Crystal	Symmetry	Theory	Remark	Result
orthorhombic Ni₃Fe	Pmmn, No. 59	WC	-	net magnetic moment 4.71 μB per formula unit
hexagonal Th₂BeGa₂Si₃	P6₃/mmc, No. 194	DFT-r2SCAN	-	magnetic moment 0.00 μB/formula unit
ScBe2	P6/mmm	DFT-r2SCAN	-	M_tot 0.00 μB per formula unit
tetragonal CoPtAl₂	P4/mmm, No. 123	revTPSS	-	net moment per formula unit 0.78 μB
Mg12SbTe10I	Pmm2	r2SCAN+rVV10	-	M_tot 0.00 μB per formula unit
Ca(BH4)2	P42/m	DFT-r2SCAN	-	total magnetic moment 0.00 μB per formula unit
tetragonal Rb₂BaBr₄	I-42d, No. 122	r2SCAN+rVV10	-	net magnetic moment per f.u. 0.00 Bohr magnetons
PbBi3Fe3TiO12	R3	BEEF-vdW	another spin order may be lower	net moment 14.95 μB/formula unit
hexagonal LaBeGa	P-6m2, No. 187	DFT (LDA)	-	net magnetic moment 0.00 μB/formula unit
trigonal AgScSe₂	P-3m1, No. 164	r2SCANh	-	net magnetic moment 0.00 μB per formula unit
tetragonal NpNi₂Si₂	I4/mmm, No. 139	HSE12	not the ground state	net magnetic moment per f.u. 3.58 Bohr magnetons
rhombohedral GaCrF₆	R-3, No. 148	DFT-PBE	-	magnetic moment per formula unit 3.00 μB
tetragonal BaFeCu₅Sb₂	P4/mmm, No. 123	r2SCAN+rVV10	-	total magnetic moment 0.00 μB per formula unit
FeNiSi4	P4/mmm	DFT-r2SCAN	-	net moment 0.00 μB/formula unit
trigonal Ti₂Ni₃Bi₃	P3m1, No. 156	r2SCAN+rVV10	the magnetic order is undecided	total spin moment per formula unit 0.20 μB
tetragonal HfTaAl₆	P4/mmm, No. 123	DFT-r2SCAN	-	net magnetic moment per f.u. 0.00 Bohr magnetons